## I-42d CdSnAs2(100) on I4/m Ga2Te5(121)
r²SCAN+rVV10 with HSE06 band edges results
electron barrier from the substrate into the film: -0.76 eV

## As$_6$Ca$_3$Sc$_2$Zr [C2/m]
r2SCAN results
CIE L*: 68
CIELAB a*: -5
b* coordinate in CIELAB colour space: 13
CIELAB chroma: 14

## Si$_{0.79}$Zr$_{0.21}$O$_{0.687}$N$_{0.875}$ glass
r2SCAN results
remark: a learned potential made the glass
static dielectric constant ε$_0$: 9.810

## L12 GePt$_3$ [Pm$\bar{3}$m]
MS2 results
ΔH$_f$: -0.3 eV atom⁻¹

## TiIrAuZn [P4mm]
r2SCAN results
density of electronic states at ε$_F$: 0.49 per eV per atom

## CaIn$_2$Pd, film with its surfaces parallel to the (001) planes, about 8 Å thick, with Cd for the outermost In
PBEsol results
density of states within about 0.2 eV of the Fermi energy: 0.478 states/eV per atom

## ilmenite-type ZnSiO3 [R-3]
HSE06+BSE results
binding energy E$_b$ of the lowest-energy direct exciton: 0.482 eV
n at 589 nm including e–h interaction: 1.856
experiment: ZnSiO3 (amorphous): refractive index 1.65 (at 589 nm)

## Cr2C [Pbcn], (111) surface, ending in Cr over Cr and Cr
r2SCAN results
magnetization integrated within the sphere around each topmost Cr atom: 2.75 μB

## CaSi$_2$Zn$_2$ [I4/mmm]
r2SCAN results
plasma frequency: 4.04 eV
v$_F$,rms: 8.55 ×10⁵ m/s
ρ·λ: 27.4 ×10⁻¹⁶ Ω m²
smallest intraband plasma frequency: 3.44 eV
maximum plasma frequency: 4.31 eV
resistivity–mean free path product along the best axis: 25.2 ×10⁻¹⁶ Ω m²

## HHgI [C2]
r²SCAN+rVV10 results
volume per atom: 30 Å^3/atom

## potassium cesium antimonide [Fm$\bar{3}$m]
HSE06 results
calculated direct band gap: 1.593 eV
experiment: band gap 1.0 eV (cubic, AlCu2Mn type, p-type)

## Fr2MnVS4 [C2/c]
r²SCAN+rVV10 shifted to the HSE06 gap results
calculated absorption onset energy minus bandgap: 0.31 eV
direct absorption onset at α = 10 μm⁻¹: 2.26 eV
optical absorption coefficient for vertical transitions at a wavelength of 589 nm: 0.00 per μm
photovoltaic efficiency limit of a 0.5 μm film from direct optical transitions: 11.2 %

## cadmoselite (cadmium(II) selenide), -1% biaxial strain in the (10-10) plane
Stillinger-Weber (force field) results
lowest zone-center optical phonon frequency (negative if imaginary): 73.98 1/cm

## CsGaTe2 [C2/c], (110) surface, ending in 2 Te over Ga, from the bulk band edges
HSE06 results
surface electron affinity (EA): 2.7 eV

## cubic Zr2C [Fd-3m], (110) surface, ending in half a plane of C over Zr
r2SCAN results
surface energy: 2.5 J/m²

## Al$_5$C$_3$N(0001)/AlSb(111)B junction
r²SCAN+rVV10 with HSE06 band edges results
hole barrier from the film into the substrate: -1.88 eV
electron barrier from the substrate into the film: -1.13 eV

## MoO$_6$Ra$_2$Zn [Fm$\bar{3}$m]
r2SCAN results
distance to the convex hull: 11 meV/atom
energy of cohesion: 5.20 eV atom⁻¹
ρ: 8.45 g/cm3
ΔE$_f$ with SOC: -2.496 eV atom⁻¹

## a-Si₀.₅₉Al₀.₄₁OxNy (N/(N+O) = 0.54)
r²SCAN+rVV10 results
remark: a learned potential made the glass
mass density: 2.992 g/cm3
elastic modulus: 191.238 GPa
average cation coordination number: 4.098
bond length (mean): 1.759 Å
energy of formation from the elements: -1.981 eV atom⁻¹

## Ga$_3$SiY$_3$ [Imm2]
r2SCAN results
remark: metallic, and in good metals electrons carry most of the heat
bulk modulus divided by modulus of rigidity: 1.36
longitudinal sound velocity v$_L$: 5.41 km s⁻¹
speed of sound (transverse waves): 3.29 km s⁻¹
Debye-averaged speed of sound: 3.64 km s⁻¹
T$_D$: 386 K
minimum lattice thermal conductivity κ$_{min}$: 0.85 W m-1 K-1

## As$_3$Mn$_2$ [C2/m]
r2SCAN results
shear modulus: 37.5 GPa
Young's modulus E: 93.9 GPa
Poisson's ratio (μ): 0.25
ρ: 6.03 g/cm3
bulk modulus: 61.8 GPa
universal anisotropy index A^U: 0.52

## BaHMgSb [P3m1]
r²SCAN+rVV10 results
bulk modulus K: 37 GPa

## AlB$_2$GaP$_4$ [Amm2]
HSE06 results
lowest zone-center optical phonon frequency (negative if imaginary): 112.8 1/cm

## β-B$_2$HfO$_5$
G0W0 with spin-orbit coupling results
calculated band gap: 7.2 eV

## I$_4$In$_2$Sr [C2/m]
HSE06 results
calculated band gap: 2.8 eV

## Au$_2$La [P6/mmm]
r2SCAN results
ρ: 12.13 g/cm3
energy relative to competing phases: -49 meV/atom
energy of cohesion: 4.48 eV atom⁻¹
D(E$_F$): 0.72 per eV per atom

## BaCaPtSi3 [Fmmm]
r2SCAN results
spectral position of the reflectivity minimum: 490 nm
dip reflectivity R$_{dip}$: 33 %

## YB$_{12}$(110) contact on Ca$_2$Nb$_2$O$_7$(110)
r²SCAN+rVV10 with HSE06 band edges results
remark: this method failed a lab check: a barrier's change between two metals on one substrate
electron injection barrier: 0.42 eV
hole injection barrier: 2.51 eV

## S$_2$SeSnTeZr [Pm], 2 + 2 superlattice
r²SCAN+D3(BJ) results
density of states within about 0.4 eV of the Fermi energy: 0.178 states/eV per atom

## Ca$_6$GaInO$_2$ [Fm$\bar{3}$m]
MACE-MPA-0 (machine-learned potential) results
lowest zone-center optical phonon frequency (negative if imaginary): 29.19 1/cm

## GaInRb$_2$S$_4$ [P2/m]
r2SCAN results
lowest zone-center optical phonon frequency (negative if imaginary): 58.50 1/cm
average high-frequency dielectric constant: 5.288
static refractive index n(0) averaged over directions: 2.300

## Al$_2$Li$_3$O$_6$V [C2/m]
r²SCAN+U results
conduction-band effective mass: 14.00 m_e

## CoFe$_2$Sn [F$\bar{4}$3m]
r2SCAN results
ρ: 9.03 g/cm3
energy relative to competing phases: 194 meV/atom
energy of cohesion: 4.26 eV atom⁻¹
D(E$_F$): 0.91 per eV per atom